{"compound": "Ta2Nb3", "space_group": "Fmmm", "method": "DFT-r2SCAN", "width of the hyperbolic range of photon energy [eV]": 0.00, "chroma C*": 4, "lightness L*": 75, "redness a*": 3, "yellowness b*": -3, "least plasma energy over polarisations [eV]": 7.43}
{"compound": "BaNbN2", "space_group": "P4/nmm", "method": "r2SCAN+rVV10", "width of the hyperbolic range of photon energy [eV]": 0.00, "chroma C*": 40, "lightness L*": 63, "redness a*": 13, "yellowness b*": 38, "least plasma energy over polarisations [eV]": 3.25}
{"compound": "MgAg6Sn", "space_group": "Fm-3m", "method": "DFT-r2SCAN", "width of the hyperbolic range of photon energy [eV]": 0.00, "chroma C*": 5, "lightness L*": 91, "redness a*": 2, "yellowness b*": 5, "least plasma energy over polarisations [eV]": 7.06}
{"compound": "Ca2PdAs", "space_group": "Fm-3m", "method": "DFT-r2SCAN", "width of the hyperbolic range of photon energy [eV]": 0.00, "chroma C*": 6, "lightness L*": 75, "redness a*": -2, "yellowness b*": -6, "least plasma energy over polarisations [eV]": 4.18}
{"compound": "Nb2In7C", "space_group": "R3m", "method": "DFT-r2SCAN", "width of the hyperbolic range of photon energy [eV]": 0.00, "chroma C*": 2, "lightness L*": 91, "redness a*": -2, "yellowness b*": 1, "least plasma energy over polarisations [eV]": 3.21}
{"compound": "Ir3Si", "space_group": "I4/mcm", "method": "DFT-r2SCAN", "width of the hyperbolic range of photon energy [eV]": 0.00, "chroma C*": 3, "lightness L*": 80, "redness a*": 3, "yellowness b*": -2, "least plasma energy over polarisations [eV]": 2.50}
{"compound": "Mg3Zn", "space_group": "P63/mmc", "method": "DFT-r2SCAN", "width of the hyperbolic range of photon energy [eV]": 0.00, "chroma C*": 1, "lightness L*": 94, "redness a*": -1, "yellowness b*": -1, "least plasma energy over polarisations [eV]": 6.42}
{"compound": "LiGaGe", "space_group": "P63mc", "method": "DFT-r2SCAN", "width of the hyperbolic range of photon energy [eV]": 0.00, "chroma C*": 7, "lightness L*": 79, "redness a*": -3, "yellowness b*": -6, "share of sunlight that a flat surface absorbs [%]": 49}
{"compound": "CaNiSi2", "space_group": "Cmcm", "method": "DFT-r2SCAN", "width of the hyperbolic range of photon energy [eV]": 0.00, "chroma C*": 3, "lightness L*": 69, "redness a*": 2, "yellowness b*": 3, "least plasma energy over polarisations [eV]": 4.09}
{"compound": "half-Heusler LiInSn", "method": "DFT-r2SCAN", "width of the hyperbolic range of photon energy [eV]": 0.00, "chroma C*": 5, "lightness L*": 76, "redness a*": 2, "yellowness b*": -5, "share of sunlight that a flat surface absorbs [%]": 47}